Simulation summary

Co5Pd [P-6m2] by LDA (remark: another spin order may be lower) → net magnetic moment 8.18 μB/formula unit
CoFeNi2 [P4/mmm] by PBEsol → net magnetic moment 5.56 μB/formula unit
CuCrO4 [Cmcm] by r2SCAN+U → net magnetic moment 0.00 μB/formula unit
AlFe2Mn [P4/mmm] by optB86b-vdW+SOC → net magnetic moment 5.78 μB/formula unit
H2Ta [R3m] by r²SCAN → net magnetic moment 0.00 μB/formula unit
Ru3Rh [Pm-3m] by r²SCAN → net magnetic moment 0.00 μB/formula unit
AuI [Cmme] by r2SCAN+rVV10 → net magnetic moment 0.00 μB/formula unit
Bi5Cs4Te10 [R-3m] by r²SCAN (remark: the magnetic order is undecided) → net magnetic moment 0.85 μB/formula unit
AlCNSi [P3m1] by PBEsol → net magnetic moment 0.00 μB/formula unit
Co3Cu2NiSn2 [Fmmm] by r²SCAN (remark: doubtful: it relaxed to a cell whose proportions differ from the given one's by over 8%; another spin order may be lower) → net magnetic moment 4.45 μB/formula unit
YFe4Si6 [I-42m] by r²SCAN → net magnetic moment 0.00 μB/formula unit
AlSe3Y [Pm] by r²SCAN → net magnetic moment 0.00 μB/formula unit
I2IrTh2 [R-3m] by r2SCAN+rVV10 → net magnetic moment 0.00 μB/formula unit
Mn2O4Zn [I41/amd] by revPBE (remark: in its own antiferromagnetic order) → net magnetic moment 0.00 μB/formula unit
FeH6HfNa [F-43m] by r²SCAN → net magnetic moment 0.00 μB/formula unit
CeCu2Mg [P63/mmc] by r²SCAN (remark: the magnetic order is undecided) → net magnetic moment 0.00 μB/formula unit
CdMg2S5Zn2 [I-4m2] by r²SCAN → net magnetic moment 0.00 μB/formula unit
Ni2Se2Tl [I4/mmm] by r²SCAN → net magnetic moment 0.00 μB/formula unit
alpha-VO(SO4) [P4/n] by r2SCAN+U+rVV10 (remark: the magnetic order is undecided) → net magnetic moment 1.00 μB/formula unit
LaZnGaO4 [I-4] by r²SCAN → net magnetic moment 0.00 μB/formula unit
FeMn7 [I4/mmm] by PBEsol → net magnetic moment 0.33 μB/formula unit
Ba3O8PbV2 [Amm2] by PBEsol (remark: another spin order may be lower) → net magnetic moment 1.55 μB/formula unit
Ga2TaZr2 [P4/mbm] by r²SCAN → net magnetic moment 0.00 μB/formula unit
CaHf27N54Zr26 [P-1] by r²SCAN → net magnetic moment 0.00 μB/formula unit